## η-Hf3N2 [R-3m], at 4.5 GPa
PET-MAD-S 1.6 (machine-learned potential) results
atomic volume: 13.5 Å³ per atom

## MgNi4O5(O2)2 [P2/c]
r2SCAN+U shifted to the HSE06 gap results
refractive index extrapolated to infinite wavelength: 2.41
high-frequency dielectric constant ε_∞: 5.79
static electronic birefringence: 1.060
optical birefringence at 589 nm: 0.618
E_onset (direct absorption, α = 1/μm): 1.81 eV

## amorphous Nb78La8Ta8Si6 oxide
r2SCAN+rVV10 results
remark: a learned potential made the glass
constant-volume specific heat (harmonic approximation, 100 K): 0.192 J/(g K)
constant-volume specific heat (harmonic approximation, 150 K): 0.285 J/(g K)
constant-volume specific heat (harmonic approximation, 200 K): 0.357 J/(g K)
constant-volume specific heat (harmonic approximation, 250 K): 0.411 J/(g K)
constant-volume specific heat (harmonic approximation, 300 K): 0.452 J/(g K)
constant-volume specific heat (harmonic approximation, 400 K): 0.506 J/(g K)

## CaNiSi₃ [I4mm]
DFT-PBEsol results
lowest Γ-point phonon frequency excluding acoustic modes (imaginary reported as negative): 150.6 cm^-1
basal-plane resistivity due to electron-phonon scattering at 300 K: 14.65 μΩ cm
phonon-limited resistivity along the c axis at 300 K: 25.17 μΩ cm
total EPC strength λ: 0.376
electron mean free path at 300 K: 9.434 nm

## Ti₄V₂Ga₃C₃ [C2/c]
DFT-r2SCAN results
V–C nearest-neighbor distance: 2.02 Å
Ti–C nearest-neighbor distance: 2.10 Å
V–Ga nearest-neighbor distance: 2.74 Å

## Ba₂CaIn₂As₄ [C2/m]
r2SCAN+rVV10 results
hole effective mass along the c axis: 0.27 m₀
m_h* normal to the bc plane: 3.1 m₀
hole effective mass along the b axis: 3.1 m₀

## KVHSe₂O₇ [P2₁/m]
r2SCAN+U results
energy above the convex hull: 0.0 meV per atom
density: 3.60 g cm⁻³

## SrBi₅O₉ [P1]
r2SCAN+rVV10 results
single-crystal elastic constant C11: 81.1 GPa
single-crystal elastic constant C12: 48.0 GPa
single-crystal elastic constant C13: 43.3 GPa
single-crystal elastic constant C22: 120 GPa
single-crystal elastic constant C23: 45.1 GPa
single-crystal elastic constant C33: 89.8 GPa

## Ca₁₁Al₁₄O₃₂ [C2]
DFT-HSE06 results
calculated bandgap: 4.90 eV

## La3Ni4Al2 [C2/m], (010) surface, ending in La3Ni4Al2 over La3Ni4Al2
DFT-r2SCAN results
mean in-plane tensile surface stress: 1.9 N/m

## LaMgAu4Ga2 [R-3m]
DFT-r2SCAN results
La 5d orbital occupancy per atom: 2.1
centre of gravity of the occupied La 5d states with respect to the Fermi energy: -2.64 eV
La 4f orbital occupancy per atom: 0.2
centre of gravity of the occupied La 4f states with respect to the Fermi energy: -2.26 eV
Au 5d orbital occupancy per atom: 9.6
centre of gravity of the occupied Au 5d states with respect to the Fermi energy: -5.02 eV

## HfTi₂Co₄As₄ [Pm]
DFT-r2SCAN results
electronic density of states at the Fermi level N(E_F): 0.41 per eV per atom

## jeremejevite (Al₆(BO₃)₅F₃), holes
HSE06 + spin-orbit coupling results
remark: The holes are so heavy that they may hop rather than move in bands, which the calculation assumes
(PF/τ)_max (300 K): 8.7 ×10¹⁰ W/(m K² s)

## BaCo2AsP [I4mm]
DFT-HSE06 results
largest sphere-integrated Co moment magnitude: 1.07 μB

## CrRh₄Pt₄ [I4/mmm]
DFT-r2SCAN results
Fermi-level density of states g(E_F) in the presence of SOC: 1.06 per eV per atom
E_coh (SOC): 5.16 eV/atom

## La₂Rh₃AuSn₄ [P4̄m2]
DFT-r2SCAN results
absorption cross section per unit volume of a small sphere in water from 400 to 700 nm: 23 μm²/μm³
absorption cross section per unit volume of a small sphere in water from 700 to 1350 nm: 7.9 μm²/μm³